First-principles data

wurtzite BeS; HSE12s; theoretical E_g (direct): 6.274 eV